Computed values

formula, symmetry, theory, volume of the conventional unit cell (4 atoms) [Å³]
AgAl3, P-6m2, PBEsol, 65.27